DFT results

| compound | space group | functional | Voigt–Reuss–Hill shear modulus [GPa] | polycrystalline Young's modulus (Hill) [GPa] | VRH Poisson's ratio | polycrystalline longitudinal sound velocity [km/s] | transverse elastic wave velocity in the polycrystal [km/s] | Debye temperature (elastic) [K] |
|---|---|---|---|---|---|---|---|---|
| MgCa3Ge4O12 | Pm | rigid-ion Morse (force field) | 108.2 | 278.0 | 0.284 | 8.417 | 4.620 | 705.5 |